DFT results

[r2SCAN] MnInI₃, (110)-cut slab, film thickness ~8 Å, plane indexed on the ordered lattice, Br replacing the outermost I atoms: conduction band minimum below the vacuum level = 3.89 eV
[r2SCAN+U+rVV10] MoO₅P (P4/n): elastic modulus c11 = 238 GPa, elastic modulus c12 = 4.4 GPa, elastic modulus c13 = 34.2 GPa, elastic modulus c33 = 68.8 GPa, elastic modulus c44 = 46.5 GPa, elastic modulus c66 = 57.6 GPa
[r2SCAN] scheelite-type ZnSrF₄, T = 300 K: phononic part of the thermal conductivity = 1.9 W/(m K), κ_lat without phonon-isotope scattering = 1.9 W/(m K), lattice thermal conductivity including grain-boundary scattering (100 nm grains) = 1.6 W/(m K), phonon thermal diffusivity Dph = 0.74 mm²/s, constant-volume heat capacity = 2.54 MJ/(m³ K), heat-capacity-weighted mean anharmonic linewidth relative to frequency (%) = 5.4
[r2SCAN] K₄GeO₃N₂H₄ (P2₁/c): Pugh's ratio B/G = 2.17, longitudinal sound velocity = 4.14 km/s, vt = 2.21 km/s, vm = 2.47 km/s, TD = 301 K, minimum lattice contribution to the thermal conductivity = 0.80 W/(m K)
[r2SCAN+SOC] SnZr₂ (Pnma): density of states within about 0.4 eV of the Fermi energy = 0.806 states/eV per atom
[r2SCAN with HSE06 band edges] Si₂CN₄ (Aea2), boron substituting for carbon (remark: further charges may be stable): (0/-) thermodynamic transition level above the valence band edge = 2.29 eV, (0/-) thermodynamic transition level below the conduction band edge = 3.48 eV
[r2SCAN+rVV10] Cu2MoSe4 (I-42m), at 600 K: median speed of heat-carrying phonons along the highest-κ direction = 1.6 km/s, τ_median of heat carriers along the axis of largest κ = 8.7 ps
[r2SCAN] TaHfC₂ (100) surface (P4/nmm), slab thickness = 9.6 Å: surface formation energy = 3.58 J/m^2
[r2SCAN] Sc3PdAl2 (P4/mmm): resistivity–mean free path product along the worst axis = 26.5 ×10⁻¹⁶ Ω m²
[r2SCAN+rVV10] Ni2CuAl3 (P3m1): density of states within about 0.2 eV of the Fermi energy = 0.422 states/eV per atom
[HSE06] GaAgI₃Br (P1): calculated band gap Eg = 3.47 eV
[r2SCAN+rVV10] HgAg₂SiSe₄ (I-42m): theoretical density = 6.21 g/cm3, energy above the lowest-energy combination of other phases = 29 meV per atom, cohesion energy = 3.13 eV/atom